Simulation summary

1. monoclinic SnHfGe₂O₈ (P2/m): PET-OMat-S (machine-learned potential) cell volume V (12 atoms) 134.5 Å³
2. Nd2Ni4AlSi3 (P-4m2): PET-OMat-S (machine-learned potential) cell volume V (10 atoms) 159.4 Å³
3. monoclinic TaLaSrBaO₆ (Cm): DFT-HSE06 cell volume V 312.0 Å³, number of formula units Z 2
4. monoclinic Cd₄ZnSe₅ (Cm): TPSS cell volume V (20 atoms) 566.5 Å³, volume per atom 28.33 Å³